First-principles data

crystal; symmetry; functional; remark; Pugh's ductility index (B/G); vl [km/s]; vt [km/s]; mean sound speed [km/s]; Debye temperature (ΘD) [K]; lower limit of lattice thermal conductivity [W m-1 K-1]
ZrTi2Sb; No. 63; r2SCAN; metallic, and in good metals electrons carry most of the heat; 2.78; 5.19; 2.56; 2.87; 315; 0.78
SrLa5Se8; No. 82; r²SCAN+rVV10; metallic, and in good metals electrons carry most of the heat; 2.05; 4.19; 2.28; 2.54; 253; 0.54
Cu2PtO4; C2/m; r2SCAN; -; 3.21; 4.46; 2.09; 2.35; 314; 0.97
ScMg2; No. 191; r2SCAN; metallic, and in good metals electrons carry most of the heat; 1.64; 6.19; 3.59; 3.98; 415; 0.91
WRhIr2; Ama2; r2SCAN; metallic, and in good metals electrons carry most of the heat; 1.90; 5.60; 3.12; 3.47; 426; 1.1
LaRhIr2; No. 166; r2SCAN; metallic, and in good metals electrons carry most of the heat; 3.15; 4.36; 2.06; 2.32; 262; 0.68
C6H6CdN4O4; No. 2; r²SCAN+rVV10; -; 3.09; 3.45; 1.64; 1.84; 251; 0.78
BaAlSbSe4; No. 11; r²SCAN+rVV10; -; 1.90; 2.79; 1.55; 1.73; 167; 0.34
Sc3Au2In; No. 164; r2SCAN; metallic, and in good metals electrons carry most of the heat; 3.31; 4.00; 1.85; 2.09; 228; 0.58
YAu2Sb; No. 139; r2SCAN; metallic, and in good metals electrons carry most of the heat; 4.32; 3.29; 1.38; 1.56; 167; 0.43
Ti5MoPt2; No. 139; r2SCAN; metallic, and in good metals electrons carry most of the heat; 2.83; 5.16; 2.53; 2.84; 336; 0.90
CaB6O10 (calcium hexaborate); No. 14; r2SCAN; -; 1.75; 6.97; 3.97; 4.41; 605; 1.8
Ir4Ga8B; No. 142; r2SCAN; metallic, and in good metals electrons carry most of the heat; 2.16; 5.05; 2.70; 3.02; 366; 0.97
Y2TeS2; No. 71; r²SCAN+rVV10; -; 2.09; 4.56; 2.46; 2.75; 264; 0.55
ErCuSn; No. 194; r2SCAN; metallic, and in good metals electrons carry most of the heat; 1.68; 4.06; 2.34; 2.60; 280; 0.64
SrAs2Se4; P1; r²SCAN+rVV10; -; 2.49; 2.73; 1.40; 1.56; 152; 0.33
BiAlTeO6; No. 163; r2SCAN; -; 2.00; 6.17; 3.38; 3.76; 484; 1.3
C12H12FeO6; P21/c; r²SCAN+rVV10; -; 2.21; 5.39; 2.86; 3.20; 454; 1.4
Mg2TiAl5; No. 139; r2SCAN; metallic, and in good metals electrons carry most of the heat; 1.78; 7.21; 4.08; 4.54; 526; 1.3
Sc12C5N; C2/m; r2SCAN; metallic, and in good metals electrons carry most of the heat; 2.20; 6.58; 3.50; 3.91; 448; 1.1
C3H10N9NaO5; No. 7; r²SCAN+rVV10; -; 2.38; 4.83; 2.50; 2.80; 399; 1.3
Hf2Ru12P7; No. 174; r2SCAN; metallic, and in good metals electrons carry most of the heat; 2.22; 6.38; 3.38; 3.78; 470; 1.3
C4H5F2NO2; No. 14; r²SCAN+rVV10; -; 1.99; 3.83; 2.10; 2.34; 339; 1.1
Ti3Nb2MoB4; No. 38; r2SCAN; metallic, and in good metals electrons carry most of the heat; 1.35; 8.29; 5.06; 5.58; 729; 2.0